First-principles data

Q: What does r2SCAN meta-GGA give for YPdCuGe2 (I-4m2)?
A: The energy above the ground-state hull is 0.0 meV per atom, the cohesive energy E_c is 4.67 eV/atom, the density of states at the Fermi level is 0.32 per eV per atom, the band value of the electronic specific heat coefficient is 3.80 mJ/(mol K²) and the D_calc is 7.69 g/cm3.

Q: What does r2SCAN meta-GGA give for tetragonal As2IrLaRh (No. 129)?
A: The energy above the ground-state hull is 0.0 meV per atom, the cohesive energy E_c is 5.45 eV/atom, the density of states at the Fermi level is 0.54 per eV per atom, the band value of the electronic specific heat coefficient is 6.35 mJ/(mol K²), the D_calc is 10.33 g/cm3 and the E_form (SOC) is -0.996 eV/atom.

Task: estimate the r2SCAN meta-GGA result for Sr2Mg5Zn3 (Cmc21).
Answer: energy above the ground-state hull 51 meV per atom, cohesive energy E_c 1.76 eV/atom, density of states at the Fermi level 0.59 per eV per atom, band value of the electronic specific heat coefficient 14.0 mJ/(mol K²) and D_calc 3.31 g/cm3

Task: estimate the r2SCAN meta-GGA result for Pa2BeSi3 (Pmm2).
Answer: energy above the ground-state hull 4 meV per atom, cohesive energy E_c 5.61 eV/atom, density of states at the Fermi level 0.80 per eV per atom, band value of the electronic specific heat coefficient 11.34 mJ/(mol K²), D_calc 8.63 g/cm3 and E_form (SOC) -0.547 eV/atom

Q: What does r2SCAN meta-GGA give for tetragonal Ga3Ir4Mn (No. 139)?
A: The energy above the ground-state hull is 0.0 meV per atom, the cohesive energy E_c is 5.52 eV/atom, the density of states at the Fermi level is 0.18 per eV per atom, the band value of the electronic specific heat coefficient is 3.44 mJ/(mol K²), the D_calc is 15.48 g/cm3 and the E_form (SOC) is -0.463 eV/atom.

Task: estimate the r2SCAN meta-GGA result for tetragonal AmOSbZn (No. 129).
Answer: energy above the ground-state hull 0.0 meV per atom, cohesive energy E_c 3.88 eV/atom, density of states at the Fermi level 0.60 per eV per atom, band value of the electronic specific heat coefficient 5.64 mJ/(mol K²), D_calc 8.89 g/cm3 and E_form (SOC) -1.638 eV/atom

Q: What does r2SCAN meta-GGA give for orthorhombic FeIr2Rh2 (No. 71)?
A: The energy above the ground-state hull is 55 meV per atom, the cohesive energy E_c is 6.01 eV/atom, the density of states at the Fermi level is 0.97 per eV per atom, the band value of the electronic specific heat coefficient is 11.45 mJ/(mol K²), the D_calc is 15.74 g/cm3 and the E_form (SOC) is -0.063 eV/atom.

Task: estimate the r2SCAN meta-GGA result for orthorhombic MoZn5 (No. 65).
Answer: energy above the ground-state hull 54 meV per atom, cohesive energy E_c 2.16 eV/atom, density of states at the Fermi level 0.36 per eV per atom, band value of the electronic specific heat coefficient 5.04 mJ/(mol K²) and D_calc 8.33 g/cm3